Simulation summary

GGA-PBE predicts that Mg$_{2}$IrP in P6$_{3}$/mmc, hexagonal has a magnetic moment of 0.00 μB/formula unit.

r²SCAN+rVV10 gives Ba$_{3}$Ag$_{4}$Sn$_{4}$ in Immm, orthorhombic a net moment of 0.00 μB/formula unit.